formula & space group & method & result \\
\hline
Rb2LiMoF6 & Fm-3m & r2SCAN & unit-cell volume 577.6 Å³; number of atoms in the cell 40 \\
CoGeTe & Pbca & PBEsol & unit-cell volume (24 atoms) 413.9 Å³; volume per atom 17.25 Å³ \\
Hf$_{3}$Sn$_{2}$C$_{2}$ & R-3m & r2SCAN & unit-cell volume (hexagonal axes, Z = 3) 384.3 Å³ \\
MgSn$_{3}$O$_{4}$ & Pmm2 & rVV10 & unit-cell volume 147.9 Å³; number of atoms in the cell 8 \\